Calculated properties

- K4Y3USe8 (space group R-3m): r²SCAN+rVV10 effective mass of holes in the a–b plane 1.1 m₀
- LaPdPtIn (space group P-3m1): r2SCAN meta-GGA n(La 5d) per atom summed over filled states 2.1, E$_F$-referenced center of mass of the occupied La 5d partial DOS -2.68 eV, n(La 4f) per atom summed over filled states 0.2, E$_F$-referenced center of mass of the occupied La 4f partial DOS -2.40 eV, n(Pd 4d) per atom summed over filled states 9.3, E$_F$-referenced center of mass of the occupied Pd 4d partial DOS -3.05 eV
- CsOH·3H2O (space group P21/c), Ba on Cs's site, in the growth that favours it most: r²SCAN+rVV10 with HSE06 band edges defect formation energy at mid-gap 0.86 eV
- FeB$_3$ (space group P2$_1$/m, #11): DFT (PBEsol) maximum on-site magnetic moment 0.32 Bohr magnetons, magnetization 0.00 T, modulus of the electron spin polarization P(E$_F$) 0.00 %, magnetic energy difference ΔE = E$_{other}$ − E$_{FM}$ (lowest-energy other order) -12 meV per magnetic atom
- LaMg$_4$Zn$_2$ (space group P4$_2$/mnm, #136): r2SCAN meta-GGA (remark: elastically unstable) C11 50.4 GPa, C12 57.3 GPa, C13 34.4 GPa, C33 87.0 GPa, C44 39.4 GPa, C66 25.2 GPa
- lanthanum diarsenide (LaAs$_2$) (space group P2$_1$/c, #14), missing arsenic atom, 4e site at (0.46, 0.15, 0.67), most favorable growth conditions for the defect: r²SCAN+rVV10 with HSE06 band edges (remark: further charges may be stable) defect formation energy at mid-gap 1.89 eV
- half-Heusler ZrRhSb: DFT (PBEsol) E$_f$ -1.03 eV atom⁻¹
- Ca2ScAlS5 (space group Cmc21), at 300 K: r2SCAN meta-GGA intragrain lattice thermal conductivity along a for a grain size of 100 nm 3.4 W/(m·K), κ$_L$ ∥ b (within one 100 nm grain) 0.92 W/(m·K), lattice contribution to the thermal conductivity along c within one grain of size 100 nm 1.0 W/(m·K)
- SrIn$_2$ (space group P6$_3$/mmc, #194): r²SCAN + SOC (remark: The undoped crystal's own electrons and holes change the coefficient by 10 μV/K or more up to 10²⁰ per cm³ at 300 K, up to 10²⁰ at 600 K and up to 10²⁰ at 900 K, and the second set's often at heavier doping and lower temperature too. Those values, of which some even have their sign reversed, hang on the overlap, and on giving electrons and holes the same relaxation time. r2SCAN can close a real gap. HSE06 gives these bands no gap) 300 K conductivity-to-relaxation-time ratio (undoped) 49 ×10¹⁸ per Ω m s, 600 K conductivity-to-relaxation-time ratio (undoped) 51 ×10¹⁸ per Ω m s, 900 K conductivity-to-relaxation-time ratio (undoped) 57 ×10¹⁸ per Ω m s
- AgPdRhO$_4$ (space group Imma, #74): r2SCAN meta-GGA average partial charge on silver by Bader partitioning 0.77 e, average partial charge on palladium by Bader partitioning 1.38 e, average partial charge on rhodium by Bader partitioning 1.40 e, average partial charge on oxygen by Bader partitioning -0.89 e
- La2Ni5Zn2 (space group R-3m): r2SCAN meta-GGA L* 80, CIELAB a* 2, b* coordinate in CIELAB colour space 4, CIELAB chroma 4
- TaNbWMo$_3$ (space group P2$_1$/m, #11): r2SCAN meta-GGA bulk resistivity times mean free path along the axis where the product is largest 10.5 ×10⁻¹⁶ Ω m²
- ordered Ba$_{0.8}$Sr$_{0.2}$F$_2$ (space group I4/m, #87): r2SCAN meta-GGA average Bader volume per Ba atom 24.0 Å^3, average Bader volume per Sr atom 17.1 Å^3, average Bader volume per F atom 16.4 Å^3
- CsGd$_2$F$_7$ (space group Cmmm, #65): r2SCAN meta-GGA energy above hull (E$_{hull}$) 27 meV/atom, cohesive energy per atom 5.60 eV atom⁻¹, calculated density 5.17 g/cc
- CoCu$_2$Al$_2$(110) slab (space group I4mm, #107), t$_{film}$ = 8.4 Å: PBEsol+DMFT long-time d-shell moment in the paramagnet (maximum over sites) 0.883 Bohr magnetons, largest instantaneous d-shell magnetic moment 1.566 Bohr magnetons, quasiparticle mass renormalization 1.890
- Mg$_2$NiO$_3$(11$\bar{2}$0) slab (space group P$\bar{3}$m1, #164), t$_{film}$ = 6.0 Å: HSE06 hybrid DFT E$_{surf}$ 2.22 J m⁻²